crystal	space group	case	functional	lowest optical phonon at the zone centre (negative if imaginary) [cm⁻¹]
Mg2Si	Fm-3m	-2.25% biaxial strain in the (001) plane	GGA-PBEsol	254.0